Computed values

GGA-PBEsol gives Ti2TaHfN4 [I-4m2, tetragonal] a c33 of 664.0 GPa, a c44 of 136.7 GPa, a Poisson's ratio from the Hill-averaged bulk and shear moduli of 0.252, a longitudinal wave velocity of the polycrystalline aggregate of 7.260 km s⁻¹, a S-wave velocity of the polycrystalline material of 4.181 km s⁻¹ and a Debye temperature (elastic) of 638.0 K.

GGA-PBEsol gives GaAlS3 [R3c] a c33 of 170.9 GPa, a c44 of 36.95 GPa, a Poisson's ratio from the Hill-averaged bulk and shear moduli of 0.303, a longitudinal wave velocity of the polycrystalline aggregate of 6.588 km s⁻¹, a S-wave velocity of the polycrystalline material of 3.501 km s⁻¹ and a Debye temperature (elastic) of 448.6 K.

GGA-PBEsol gives ordered GaP0.5As0.5 [P-4m2, tetragonal] a c33 of 122.2 GPa, a c44 of 60.77 GPa, a Poisson's ratio from the Hill-averaged bulk and shear moduli of 0.242, a HV (empirical estimate) of 7.256 GPa, a longitudinal wave velocity of the polycrystalline aggregate of 5.437 km s⁻¹ and a S-wave velocity of the polycrystalline material of 3.173 km s⁻¹.

GGA-PBEsol predicts that D022 NbAl3 [I4/mmm] has a c33 of 284.9 GPa, a c44 of 110.2 GPa, a Poisson's ratio from the Hill-averaged bulk and shear moduli of 0.176, a longitudinal wave velocity of the polycrystalline aggregate of 7.814 km s⁻¹, a S-wave velocity of the polycrystalline material of 4.901 km s⁻¹ and a Debye temperature (elastic) of 642.4 K.

GGA-PBEsol predicts that VNb2CN2 [P-6m2] has a c33 of 833.2 GPa, a c44 of 171.3 GPa, a polarization-averaged intraband plasma energy of 3.727 eV, an in-plane Drude plasma frequency of 4.406 eV, a bulk resistivity × MFP, directional mean of 14.64 10⁻¹⁶ Ω m² and a bulk resistivity × MFP, basal plane of 10.66 10⁻¹⁶ Ω m².

GGA-PBEsol predicts that InGaN2 [R-3m] (-3% biaxial strain in the (0001) plane) has a c33 of 481.4 GPa, a c44 of 118.3 GPa, a strain energy of 30.32 meV/atom, a mean in-plane stress σ∥ (positive = tensile) of -15.42 GPa, a Poisson's ratio from the Hill-averaged bulk and shear moduli of 0.272 and a longitudinal wave velocity of the polycrystalline aggregate of 7.085 km s⁻¹.

r²SCAN gives Al3CuCo [P3m1, trigonal] a c33 of 302.2 GPa, a c44 of 90.68 GPa, a polarization-averaged intraband plasma energy of 4.749 eV, an in-plane Drude plasma frequency of 5.143 eV, a Drude plasma energy ħω_p along the c axis of 3.841 eV and a bulk resistivity × MFP, directional mean of 15.51 10⁻¹⁶ Ω m².

GGA-PBEsol gives NbTaC [P-3m1, trigonal] (superlattice with 2/2 periodicity) a c33 of 478.8 GPa, a c44 of 89.22 GPa, a polarization-averaged intraband plasma energy of 3.045 eV, an in-plane Drude plasma frequency of 3.011 eV, a Drude plasma energy ħω_p along the c axis of 3.112 eV and a bulk resistivity × MFP, directional mean of 27.16 10⁻¹⁶ Ω m².